Formula & Symmetry & Functional & Result \\
\hline
MnNiAl & I4mm & DFT-r2SCAN & volume of the unit cell 77.70 Å³; number of formula units Z 2 \\
silica & I4$_{1}$/amd & DFT (LDA) & cell volume V 101.1 Å³; number of formula units Z 4 \\